C9H13NO3 (space group P21, no. 4) by r2SCAN+rVV10 → effective mass of holes at 2° to the c-axis 9.7 m₀, b-axis hole effective mass 22 m₀
V3FeO8 (space group P-1, no. 2) by r2SCAN+U → hole effective mass along a direction 3° from [01−1] 2.0 m₀, hole effective mass along a direction 3° from [011] 7.8 m₀
MoCsHP2O9 (space group P21/c, no. 14) by r2SCAN meta-GGA → b-axis hole effective mass 4.0 m₀, effective mass of holes at 2° to the c-axis 6.8 m₀
Ag3InP2O8 (space group C2/m, no. 12) by r2SCAN meta-GGA → hole effective mass at 38° from the normal to the ab plane 2.3 m₀, hole effective mass at 38° from the a axis 5.5 m₀, b-axis hole effective mass 6.7 m₀